{"compound": "RuAl2", "space_group": "Fm-3m", "method": "LDA", "conventional cell volume (12 atoms) [Å³]": 191.7}
{"compound": "K2LaRuO6", "space_group": "Fm-3m, No. 225", "method": "LDA", "volume of the conventional unit cell [Å³]": 586.7, "number of formula units Z": 4}
{"compound": "alpha-quartz silica", "method": "Vashishta (force field)", "cell volume (9 atoms) [Å³]": 113.2}
{"compound": "NaReP2", "space_group": "P63/mmc", "method": "r2SCAN+rVV10", "unit cell volume (8 atoms) [Å³]": 135.1}
{"compound": "Ba2Pd3Ga", "space_group": "Pmm2, No. 25", "method": "r2SCAN+SOC", "cell volume (6 atoms) [Å³]": 158.3, "volume per atom [Å³]": 26.39}
{"compound": "ordered Mg0.8Cd0.2S", "space_group": "C2/m, No. 12", "method": "HSEsol", "unit-cell volume [Å³]": 355.0, "number of atoms in the cell": 20}
{"compound": "TaRhZn", "space_group": "P4/nmm, No. 129", "method": "r2SCAN", "volume of the conventional unit cell (12 atoms) [Å³]": 181.4}
{"compound": "EuSe2", "space_group": "I4/mcm", "method": "LDA", "unit cell volume (12 atoms) [Å³]": 282.0}
{"compound": "LuAg2ScO4", "space_group": "P2/m, No. 10", "method": "r2SCAN", "volume of the conventional unit cell [Å³]": 117.4, "number of atoms in the cell": 8}
{"compound": "hexagonal cerium(III) oxide", "method": "PBEsol", "volume of the conventional unit cell [Å³]": 73.76, "number of formula units Z": 1}
{"compound": "Al2Cr2C3", "space_group": "C2/m, No. 12", "method": "r2SCAN", "unit cell volume [Å³]": 145.5, "number of atoms in the cell": 14}
{"compound": "MgTi2Ir3", "space_group": "P4/mmm", "method": "r2SCAN", "conventional cell volume [Å³]": 89.92, "number of atoms in the cell": 6}
{"compound": "Sc6Al2O", "space_group": "Fm-3m", "method": "PBEsol", "cell volume [Å³]": 669.3, "number of formula units Z": 4, "volume per atom [Å³]": 18.59}
{"compound": "Zr2BTe", "space_group": "R-3m", "method": "PET-OMat-S (machine-learned potential)", "volume of the conventional unit cell (hexagonal axes) [Å³]": 233.9, "number of atoms in the cell": 12, "volume per atom [Å³]": 19.49}
{"compound": "TiRu3", "space_group": "P63/mmc", "method": "HSE06", "volume of the conventional unit cell [Å³]": 110.0, "number of formula units Z": 2, "volume per atom [Å³]": 13.76}
{"compound": "MnPd", "space_group": "Pm-3m, No. 221", "method": "PBE", "remark": "not the ground state", "unit cell volume [Å³]": 30.88, "number of formula units Z": 1}
{"compound": "K2PtH4", "space_group": "I4/mmm, No. 139", "method": "PBEsol", "unit cell volume (14 atoms) [Å³]": 246.1}
{"compound": "double perovskite Ca2AlTaO6", "method": "r2SCAN", "cell volume [Å³]": 221.0, "number of formula units Z": 2, "volume per atom [Å³]": 11.05}
{"compound": "NaCaCoH6", "space_group": "F-43m, No. 216", "method": "SevenNet-0 (machine-learned potential)", "cell volume V (Z = 4) [Å³]": 387.1}
{"compound": "Mg3Pd3SnSb2", "space_group": "P3m1, No. 156", "method": "PBEsol", "unit cell volume [Å³]": 184.9, "number of atoms in the cell": 9, "volume per atom [Å³]": 20.54}
{"compound": "Na2MgCl4", "space_group": "Cmmm, No. 65", "method": "PET-OMat-S (machine-learned potential)", "unit cell volume [Å³]": 351.9, "number of formula units Z": 2}
{"compound": "NbIr3", "space_group": "P63/mmc, No. 194", "method": "MACE-MPA-0 (machine-learned potential)", "cell volume V [Å³]": 120.8, "number of formula units Z": 2, "volume per atom [Å³]": 15.11}
{"compound": "Cu2Au6Zn", "space_group": "C2/m, No. 12", "method": "r2SCAN", "unit cell volume [Å³]": 285.7, "number of atoms in the cell": 18}
{"compound": "Cu3MnSb2", "space_group": "P4mm, No. 99", "method": "PBE", "unit-cell volume (6 atoms) [Å³]": 102.9, "volume per atom [Å³]": 17.14}
{"compound": "ordered W0.875Mo0.125", "space_group": "R-3m, No. 166", "method": "r2SCAN", "volume of the unit cell (hexagonal axes) [Å³]": 762.2, "number of atoms in the cell": 48}
{"compound": "SrMgSnSe4", "space_group": "Fdd2, No. 43", "method": "rVV10", "volume of the unit cell (Z = 32) [Å³]": 6655}
{"compound": "FeCo3P4", "space_group": "Pmc21, No. 26", "method": "r2SCAN", "unit-cell volume (16 atoms) [Å³]": 179.4}
{"compound": "TaCuAl", "space_group": "Imma, No. 74", "method": "BEEF-vdW", "cell volume V [Å³]": 176.4, "number of formula units Z": 4}
{"compound": "ditungsten nitride (W2N)", "space_group": "I41/amd, No. 141", "method": "rev-vdW-DF2", "cell volume (12 atoms) [Å³]": 145.1}
{"compound": "bismuth oxysulfide (Bi2O2S)", "space_group": "I4/mmm, No. 139", "method": "PBE", "volume of the unit cell (Z = 2) [Å³]": 182.6}
{"compound": "Rh", "space_group": "I4/mmm", "method": "MS-B86bl", "conventional cell volume (2 atoms) [Å³]": 28.03}
{"compound": "Cr3Pt5", "space_group": "Cmmm", "method": "HSE06", "unit cell volume [Å³]": 240.5, "number of formula units Z": 2}